According to DFT-r2SCAN, melt-quenched amorphous SiLaAlON (24.7 at.% Si, 8.8 at.% La, 8.4 at.% Al, 24.4 at.% O and 33.7 at.% N) (remark: a learned potential made the glass) has a DC dielectric constant of 12.526.